With r2SCAN, we obtain for CaIn2F8 [C2/m] an energy of formation of -3.16 eV/atom.
With MACE-MPA-0+D3(BJ) (machine-learned potential), we obtain for LiYO2 [P4/nmm] an energy of formation of -2.95 eV/atom.
With r2SCAN, we obtain for Pd8AuTe2 [Pnma] an energy of formation of -0.19 eV/atom.
With LDA, we obtain for Sn4Ge2Se3Te3 [P2/m] (remark: doubtful: it includes the strain energy of another functional's geometry) an energy of formation of -0.25 eV/atom.
With r²SCAN+U, we obtain for RbNa2PuF6 [R3] an energy of formation of -3.40 eV/atom.
Calculations on Ag15CuTaP15N32 [I-4] with r²SCANh yield an energy of formation of -0.22 eV/atom.
With HSE06, we obtain for Y5Mg [P-6m2] an energy of formation of 0.03 eV/atom.
With r²SCAN+rVV10, we obtain for Rb2HgNp3S8 [R3m] an energy of formation of -1.50 eV/atom.
With r²SCAN+D3(BJ)-ATM, we obtain for Y2CF2 [P-3m1] an energy of formation of -2.76 eV/atom.
With r2SCAN, we obtain for CaLa4N4 [I4/m] an energy of formation of -1.33 eV/atom.
With HSE06, we obtain for CoNiAl2 [P4/mmm] (remark: doubtful: the reference from which the result counts may be unsound) an energy of formation of -0.57 eV/atom.
Calculations on CaLa2Pd [Cmcm] with r2SCAN yield an energy of formation of -0.39 eV/atom.
Calculations on a two-dimensional (2D) nanosheet of ZrSeHI [R3m] (1 layer) with r²SCAN+D3(BJ) yield an energy of formation of -1.16 eV/atom.
Calculations on Y2Cu4Sb5 [I4/mmm] with PBEsol yield an energy of formation of -0.43 eV/atom.
Calculations on Ru3AgCu2 [P4/mmm] with PBEsol yield an energy of formation of 0.50 eV/atom.
With PBEsol, we obtain for BaPt [P63/mmc] an energy of formation of -0.74 eV/atom.
With r2SCAN, we obtain for MnNi5P [P4/mmm] an energy of formation of -0.34 eV/atom.
With PBEsol, we obtain for InYO2 [R-3m] an energy of formation of -1.68 eV/atom.
With r2SCAN, we obtain for LiAgHgSnS3Te [P1] an energy of formation of -0.54 eV/atom.
Calculations on perovskite TbCrO3 with r²SCAN+U yield an energy of formation of -3.24 eV/atom.
With r2SCAN, we obtain for KLa2NbO6 [C2/m] an energy of formation of -3.29 eV/atom.
With r²SCAN+U, we obtain for a substitutionally disordered alloy of Ni0.75Fe0.25MoO4 [P2/c] an energy of formation of -1.77 eV/atom.
With r2SCAN, we obtain for Rh12Ir3Pt [P4/mmm] an energy of formation of -0.02 eV/atom.
Calculations on Bi24PdSb7S48 [P1] with r²SCAN+rVV10 yield an energy of formation of -0.37 eV/atom.
With PBEsol, we obtain for YPdAs2 [P4/nmm] an energy of formation of -0.94 eV/atom.
With PBEsol, we obtain for La3AuCu2 [P4/mmm] an energy of formation of -0.30 eV/atom.
Calculations on Ba3RhSe5 [P63/mcm] with r2SCAN yield an energy of formation of -1.46 eV/atom.
Calculations on AgNaSn2Cl6 [R3] with SG4 (remark: doubtful: it includes the strain energy of another functional's geometry) yield an energy of formation of -0.99 eV/atom.
With r²SCAN+U, we obtain for Na2BiNi2O6 [C2/m] an energy of formation of -1.32 eV/atom.
With HSE06, we obtain for TiZn2Ga [P4/mmm] an energy of formation of -0.35 eV/atom.
Calculations on CaAu6 [C2/c] with r2SCAN yield an energy of formation of -0.39 eV/atom.
Calculations on Mg5CuZn [P4/mmm] with r2SCAN yield an energy of formation of -0.01 eV/atom.